First-principles data

hybrid DFT (HSE06) predicts that Ga3O2Y6 in #139 has a cell volume (Z = 2) of 494.1 Å³.